First-principles data

According to DFT (r2SCAN), Y2(CN2)3 (space group C2/m) has a unit-cell volume of 280.3 Å³ and a number of formula units Z of 2. At the DFT-PBEsol level, MgZn2Te3 (space group Cc) shows a unit-cell volume (Z = 4) of 712.7 Å³ and a volume per atom of 29.70 Å³. At the optPBE-vdW level, LaThSe4Cl4 (space group C2) shows a unit-cell volume of 613.3 Å³ and a number of formula units Z of 2. According to vdW-DF-cx, NbV (space group Cmmm) has a unit-cell volume (4 atoms) of 61.96 Å³ and a volume per atom of 15.49 Å³. At the DFT (r2SCAN) level, InGa4P4Sb (space group R3m) shows a unit-cell volume (hexagonal axes) of 688.2 Å³ and a number of atoms in the cell of 30. At the DFT (r2SCAN) level, BaHg2Sn2 (space group P4/nmm) shows a unit-cell volume (Z = 2) of 296.3 Å³. At the SevenNet-0 (machine-learned potential) level, LaScAl2O6 (space group R32) shows a unit-cell volume (hexagonal axes) of 314.9 Å³ and a number of formula units Z of 3. At the PET-MAD-S 1.6+D3(BJ) (machine-learned potential) level, Y2ScInN4 (space group C2/m) shows a unit-cell volume of 210.4 Å³ and a number of formula units Z of 2. At the DFT-PBE level, Mg2SiO4 (space group I4/mmm) shows a unit-cell volume (14 atoms) of 131.6 Å³. According to hybrid DFT (HSE06), A15 Ta3Sn has a unit-cell volume of 148.4 Å³ and a number of formula units Z of 2. At the TPSS level, Ti3Mo3Ge2Si (space group P-62m) shows a unit-cell volume (9 atoms) of 138.0 Å³. At the DFT (r2SCAN) level, Cu2HgSiSeS3 (space group Cm) shows a unit-cell volume (Z = 2) of 319.2 Å³ and a volume per atom of 19.95 Å³. According to PBE+D3(BJ), HgZnS2 (space group P3m1) has a unit-cell volume of 90.04 Å³ and a number of formula units Z of 1. According to DFT (r2SCAN), Sr2ZrTiO6 (space group C2/m) has a unit-cell volume of 259.2 Å³, a number of formula units Z of 2 and a volume per atom of 12.96 Å³. At the DFT (r2SCAN) level, YMg2GeN (space group P4/mmm) shows a unit-cell volume (5 atoms) of 85.60 Å³ and a volume per atom of 17.12 Å³. At the HISS level, ZrC12 (space group Fm-3m) shows a unit-cell volume (Z = 4) of 349.6 Å³. According to DFT-PBEsol, Zn2HfSiO6 (space group R3) has a unit-cell volume (hexagonal axes, Z = 3) of 298.1 Å³ and a volume per atom of 9.938 Å³. According to DFT (r2SCAN), cadmium diarsenide (space group I4122) has a unit-cell volume (Z = 4) of 305.1 Å³. According to PET-OMAD-S (machine-learned potential), Ba3ZnCd2 (space group P-3m1) has a unit-cell volume of 207.7 Å³ and a number of atoms in the cell of 6. According to PET-OMat-S+D3(BJ) (machine-learned potential), Pd3Nb2Te8 (space group Pbam) has a unit-cell volume of 665.7 Å³ and a number of formula units Z of 2. According to DFT (r2SCAN), ZrTiGeSi3 (space group C2) has a unit-cell volume (12 atoms) of 189.4 Å³. According to rev-vdW-DF2, RuPb8 (space group P-62m) has a unit-cell volume of 271.9 Å³, a number of formula units Z of 1 and a volume per atom of 30.21 Å³. At the DFT (LDA) level, TiMoCSn (space group Pmm2) shows a unit-cell volume (4 atoms) of 67.56 Å³ and a volume per atom of 16.89 Å³. According to DFT (r2SCAN), KCuF4 (space group P4/mbm) has a unit-cell volume (12 atoms) of 164.8 Å³ and a volume per atom of 13.73 Å³.